Compound & Symmetry & System & Functional & Remark & Formation energy per atom [eV per atom] \\
\hline
Ta2Ge & I4/mcm & - & r2SCAN meta-GGA & - & -0.33 \\
Cs1 Cu1 O8 S2 & #2 & - & r2SCAN meta-GGA & - & -1.41 \\
Mg6SnSiNF & F-43m & - & r2SCAN meta-GGA & - & -0.75 \\
Y4Si2O7N2 & P21/c & - & r2SCAN meta-GGA & - & -3.20 \\
Cr7 V1 & #123 & - & vdW-DF-cx & doubtful: it includes the strain energy of another functional's geometry & -0.04 \\
Hf1 O1 Ti1 & #13 & 2 + 2 superlattice & TPSS & doubtful: it includes the strain energy of another functional's geometry & -1.81 \\
Pd1 Rb2 S1 Se1 & #8 & - & HSE06 hybrid DFT & - & -1.02 \\
InSbS4 & P-1 & - & r2SCAN meta-GGA & doubtful: it includes the strain energy of another functional's geometry & -0.33 \\
Ag1 Al1 Ni1 & #99 & - & r2SCAN meta-GGA & - & -0.38 \\
Bi4 Pd3 Sr2 & #69 & - & r²SCAN+rVV10 & - & -0.58 \\
Np6 O12 Pu1 & #148 & - & r2SCAN meta-GGA & - & -3.55 \\
Au3 F2 H4 K3 & #8 & - & r2SCAN meta-GGA & - & -0.88 \\
Al1 P2 Ti5 Zr1 & #38 & - & PET-OMAD-S (machine-learned potential) & - & -0.71 \\
Cs1 Se1 Te1 Y1 & #160 & - & r2SCAN meta-GGA & - & -1.84 \\
Ce6OsBr10 & P-1 & - & r²SCAN+U & - & -1.91 \\
Hf3 Si2 & #127 & - & vdW-DF3-opt2 & - & -0.80 \\
Hg2 S1 Se1 & #31 & - & r2SCAN meta-GGA & - & -0.24 \\
Co1 Ge1 Pt1 Si1 & #26 & - & rMS-RPBEl & doubtful: it includes the strain energy of another functional's geometry & -0.51 \\
Be1 Cd1 P4 Sn2 & #82 & - & HSE06 hybrid DFT & - & -0.20 \\
Ta4CoGe & I422 & no spin & r2SCAN meta-GGA & - & -0.30 \\
Cu4TeSe5 & I4/m & - & HSE06 hybrid DFT & doubtful: it includes the strain energy of another functional's geometry & -0.02 \\
Co1 Cr1 Mg30 O32 & #123 & - & r²SCAN+U & - & -2.94 \\
O4 Si1 Sn1 & #65 & - & r2SCAN meta-GGA & - & -2.27 \\
La4 Mn3 Ru1 & #25 & - & DFT (PBEsol) & - & 0.18 \\
Ge1 Li2 Ra1 Se4 & #121 & - & PET-MAD-S 1.6 (machine-learned potential) & - & -1.27 \\
Hg2 Mg1 S1 Se2 & #71 & - & optB88-vdW & doubtful: it includes the strain energy of another functional's geometry & -0.47 \\
Ga1 Ni1 Te2 & #156 & - & r²SCAN+rVV10 & - & -0.29 \\
CuRu3O12 & R3c & - & r2SCAN meta-GGA & - & -0.69 \\
In1 La1 Mn1 O5 & #55 & - & r²SCAN+U & - & -2.55 \\
B1 Be6 Cl3 F12 & #160 & - & r2SCAN meta-GGA & - & -3.05 \\
H2 La1 Rh1 & #123 & - & r2SCAN meta-GGA & - & -0.65 \\
CsKCeI5Br & Cm & 2 + 2 superlattice & r2SCAN meta-GGA & - & -1.75 \\